{"compound": "tetragonal Ca2Rh3CuGe4", "space_group": "P-4m2", "method": "r²SCAN", "unscreened plasma frequency [eV]": 4.34, "root-mean-square Fermi velocity [×10⁵ m/s]": 4.79, "product of resistivity and mean free path [×10⁻¹⁶ Ω m²]": 13.2, "minimum plasma frequency [eV]": 2.99, "maximum plasma frequency [eV]": 4.88, "resistivity–mean free path product along the best axis [×10⁻¹⁶ Ω m²]": 10.4}
{"compound": "monoclinic KLa2NbO6", "space_group": "C2/m", "method": "r²SCAN", "Fröhlich polaron constant α of conduction electrons": 5.07, "conduction-band polaron binding energy [meV]": 333, "average energy of the polar longitudinal-optic modes [meV]": 62}
{"compound": "Y5Tc2O12", "space_group": "C2/m", "method": "r²SCAN", "T_MF [K]": 482}
{"compound": "orthorhombic strontium orthogermanate", "space_group": "Pna21", "system": "N_O defect, Wyckoff position 4a (0.25, 0.51, 0.36)", "method": "r2SCAN with HSE06 band edges", "zero-phonon line for electron capture in charge state 0 [eV]": 2.87, "E_rel (e⁻ capture at q = 0) [eV]": 1.11, "average phonon energy for electron capture in charge state 0 [meV]": 52, "lower limit on the Huang–Rhys factor for electron capture by a center of charge 0": 21.2, "classical energy barrier to non-radiative electron capture by the defect in charge state 0 [eV]": 0.70, "peak photon energy emitted if electron capture by the 0 charge state is radiative [eV]": 1.76}
{"compound": "CsTiI3", "space_group": "C2/c", "method": "r2SCAN+U+rVV10", "elastic constant C46 [GPa]": -0.2}
{"compound": "tetragonal Sc2ZrInB", "space_group": "P4/mmm", "method": "r²SCAN", "unscreened plasma frequency [eV]": 1.62, "root-mean-square Fermi velocity [×10⁵ m/s]": 2.91, "product of resistivity and mean free path [×10⁻¹⁶ Ω m²]": 56.4, "minimum plasma frequency [eV]": 1.28, "maximum plasma frequency [eV]": 2.15, "resistivity–mean free path product along the best axis [×10⁻¹⁶ Ω m²]": 33.6}
{"compound": "tetragonal AgGa5S8", "space_group": "P-42m", "method": "HSE", "volume [Å^3/atom]": 22}
{"compound": "tetragonal V3RhAu", "space_group": "I4mm", "method": "r2SCAN+SOC", "magnetocrystalline anisotropy energy per unit volume [MJ/m³]": 0.10, "MCA energy [meV per magnetic atom]": 0.044}
{"compound": "orthorhombic Zr2TaRh3", "space_group": "Immm", "method": "r²SCAN", "Im ε_inter at ħω = 0.5 eV": 46, "Im ε_inter at ħω = 0.75 eV": 36, "Im ε_inter at ħω = 1 eV": 30, "Im ε_inter at ħω = 1.25 eV": 25, "Im ε_inter at ħω = 1.5 eV": 25, "Im ε_inter at ħω = 2 eV": 23}
{"compound": "monoclinic C16H6Cu2N16", "space_group": "P21/c", "method": "HSE", "size of the largest magnetic moment inside any copper atomic sphere [μB]": 0.75}
{"compound": "HgC4N2H4Br2", "space_group": "C2/m", "method": "HSE", "theoretical electronic band gap [eV]": 3.1}
{"compound": "tetragonal La2ScMg3", "space_group": "P4/mmm", "method": "r²SCAN", "mean combined spin moment of each La atom and the polarization it induces [μB]": 0.24, "mean combined spin moment of each Sc atom and the polarization it induces [μB]": 0.23}
{"compound": "zircon-type GdVO4(110) covered by bcc Cs(110)", "method": "r2SCAN+rVV10", "shortest nearest-neighbor distance across the interface [Å]": 2.82, "interfacial dipole energy [eV]": -2.51}
{"compound": "rhombohedral InGa3P3As (11-20)", "space_group": "R3m", "system": "film 7.9 angstroms in thickness", "method": "SevenNet-l3i5 (machine-learned potential)", "surface energy [J/m^2]": 0.5}
{"compound": "monoclinic KCu3O2(AsO4)2", "space_group": "C2/m", "method": "r²SCAN", "electric field gradient V_zz at K [×10²¹ V/m²]": -2.35, "quadrupole asymmetry parameter for potassium": 0.66, "abs(C_Q) for K [MHz]": 3.43, "highest ν_NQR(K) [MHz]": 1.84, "electric field gradient V_zz at As [×10²¹ V/m²]": -8.22, "quadrupole asymmetry parameter for arsenic": 0.86}
{"compound": "Bi2Fe1.5Al2.5O9", "space_group": "Pbam", "system": "random substitutional alloy", "method": "HSE", "theoretical electronic band gap [eV]": 3.8}